First-principles data

MgCdZn$_{2}$Se$_{4}$ (space group Pm, No. 6) | PET-MAD-S 1.6 (machine-learned potential) | unit cell volume: 200.7 Å³ | number of formula units Z: 1 | volume per atom: 25.09 Å³
cubic Laves phase LaAl$_{2}$ | r2SCAN+rVV10 | unit cell volume (Z = 8): 533.5 Å³
BaV$_{2}$CoO$_{8}$ (space group P$\bar{3}$, No. 147) | DFT (PBEsol) (remark: doubtful) | unit cell volume (Z = 1): 162.5 Å³
MgCdS2 (space group P3m1) | DFT (PBE) | unit cell volume: 97.84 Å³ | number of formula units Z: 1
ScNiC$_{2}$ (space group P4/nmm, No. 129) | r2SCAN meta-GGA | unit cell volume: 81.20 Å³ | number of formula units Z: 2
antiperovskite Lu3InN (space group Pm-3m) | WC | unit cell volume: 98.81 Å³ | number of formula units Z: 1 | volume per atom: 19.76 Å³
RuCu$_{2}$Al$_{3}$ (space group P$\bar{3}$m1, No. 164) | r2SCAN meta-GGA | unit cell volume: 78.12 Å³ | number of formula units Z: 1 | volume per atom: 13.02 Å³
TaNb$_{5}$W$_{4}$Co$_{2}$ (space group I4mm, No. 107) | PET-OMat-S (machine-learned potential) | unit cell volume: 392.0 Å³ | number of atoms in the cell: 24
K2LiBP2O8 (space group P21/c) | r2SCAN meta-GGA | unit cell volume: 720.7 Å³ | number of atoms in the cell: 56
YRuBi (space group F$\bar{4}$3m, No. 216) | DFT (PBE) | unit cell volume (Z = 4): 295.2 Å³
PdAu$_{12}$In$_{6}$ (space group R$\bar{3}$, No. 148) | PET-OMAD-S (machine-learned potential) | unit cell volume (hexagonal axes, 57 atoms): 1066 Å³
Ba$_{2}$Ti$_{2}$Se$_{3}$Te$_{3}$ (space group P$\bar{6}$m2, No. 187) | MACE-MPA-0 (machine-learned potential) | unit cell volume (10 atoms): 299.2 Å³ | volume per atom: 29.92 Å³